We ran ensemble Monte Carlo (on r2SCAN's valleys corrected by HSE06) on Ca2ZnP2 (Cmc21) and found that its electron velocity roll-off from the peak field Ep to 2E_p is 24 %, its peak electron drift velocity is 1.92 10⁷ cm/s, its field E at which electron vd reaches 90% of v_max is 54 kV/cm, its μe along the field (Monte Carlo) is 560 cm²/(V s), its electron peak-velocity field is 81 kV/cm and its average electron energy at 100 kV/cm is 0.261 eV.